formula	space group	theory	remark	result
rhombohedral KRb2Cu3P2	R-3m	r2SCAN+D3(BJ)-ATM	-	unit cell volume (hexagonal axes, Z = 3) 589.5 Å³
monoclinic Mg2Nb2O7	C2/m	DFT-r2SCAN	-	unit cell volume (Z = 2) 296.8 Å³; volume per atom 13.49 Å³
monoclinic LiMoTcN3	P21/m	DFT-r2SCAN	-	unit cell volume (Z = 2) 119.6 Å³
hcp Kr	-	rev-vdW-DF2	-	unit cell volume (2 atoms) 92.70 Å³
tetragonal AlAsO4	I-4	DFT-HSE06	-	unit cell volume 202.6 Å³; number of atoms in the cell 12; volume per atom 16.88 Å³
tetragonal RhHg2	P4/mmm	DFT-r2SCAN	-	unit cell volume (3 atoms) 63.72 Å³
tetragonal Ti2Ta2In	I4/mmm	DFT-PBEsol	-	unit cell volume 177.5 Å³; number of atoms in the cell 10
orthorhombic Hf2ZrMoPb2	Immm	PET-MAD-S 1.6 (machine-learned potential)	doubtful: it relaxed to a cell whose proportions differ from the given one's by over 8%	unit cell volume 266.2 Å³; number of atoms in the cell 12
weberite-type Y3TaO7	C2221	DFT-r2SCAN	-	unit cell volume (Z = 4) 585.2 Å³
Sn4PbSiN2	P2/m	HISS	-	unit cell volume (8 atoms) 155.7 Å³
In2S3	R-3c	DFT-PBEsol	-	unit cell volume (hexagonal axes) 656.3 Å³; number of atoms in the cell 30; volume per atom 21.88 Å³
cubic ZrV	Pm-3m	DFT-r2SCAN	-	unit cell volume 39.10 Å³; number of formula units Z 1; volume per atom 19.55 Å³